First-principles data

crystal, space group, method, result
BeCd2HgS4, Pm, DFT-PBE, unit cell volume (Z = 1) 182.6 Å³
Ca3PtAl3Sn2, P-62m, DFT-r2SCAN, unit cell volume (Z = 1) 202.7 Å³
tau-MnAl, P4/mmm, DFT-r2SCAN, unit cell volume 27.78 Å³; number of atoms in the cell 2
Cu₂CdSiS₃Se, Cm, PET-OMat-S (machine-learned potential), unit cell volume (Z = 2) 325.1 Å³
Zr₂ZnIn, Pmmm, DFT (LDA), unit cell volume (Z = 1) 76.07 Å³
Be₃B₂N₄, P6₃mc, DFT-r2SCAN, unit cell volume 114.3 Å³; number of atoms in the cell 18
NbZn₂Ga, P4/mmm, rMS-RPBEl, unit cell volume 59.95 Å³; number of formula units Z 1
In₃Ge, Fm3̄m, DFT-PBE, unit cell volume 416.3 Å³; number of atoms in the cell 16
V₄MoPt₅, P4/mmm, MACE-MPA-0 (machine-learned potential), unit cell volume (Z = 1) 145.1 Å³; volume per atom 14.51 Å³
Co₄SiSb₂, I4/mcm, DFT-PBE, unit cell volume 398.7 Å³; number of formula units Z 4
K₈GdBi, P4/nmm, DFT-r2SCAN, unit cell volume (Z = 2) 1319 Å³
HfVC, Pmn2₁, DFT-PBEsol, unit cell volume (6 atoms) 79.05 Å³
Ba₃Sn₂TiO₉, P4/mmm, DFT-r2SCAN, unit cell volume (15 atoms) 205.4 Å³
K₃Mg₂CdF₉, P3̄m1, DFT-r2SCAN, unit cell volume (Z = 1) 207.5 Å³
ZnCuAl₄O₈, F4̄3m, MACE-MPA-0 (machine-learned potential), unit cell volume 547.6 Å³; number of formula units Z 4
AuAgF6, R-3, DFT-r2SCAN, unit cell volume (hexagonal axes) 382.9 Å³; number of formula units Z 3
SnPb4C3Ge2, P3m1, DFT-PBE, unit cell volume (Z = 1) 234.5 Å³; volume per atom 23.45 Å³
CsTlSn₂Te₆, P1, DFT-r2SCAN, unit cell volume (10 atoms) 416.0 Å³
rock-salt TiN, Fm-3m, DFT-PBEsol, unit cell volume 74.41 Å³; number of formula units Z 4
TaNbCo₄B₄, Cmmm, r2SCAN+rVV10, unit cell volume (20 atoms) 189.1 Å³
PdP2S6, C2, PET-MAD-S 1.6+D3(BJ) (machine-learned potential), unit cell volume 371.6 Å³; number of formula units Z 2; volume per atom 20.65 Å³
PbGe₂C₃, P3m1, DFT-PBE, unit cell volume 87.85 Å³; number of atoms in the cell 6; volume per atom 14.64 Å³
CdZnO2, P3m1, DFT-PBEsol, unit cell volume 167.3 Å³; number of formula units Z 3; volume per atom 13.95 Å³
MnPbAl₂, I4/mmm, HISS, unit cell volume 161.2 Å³; number of formula units Z 2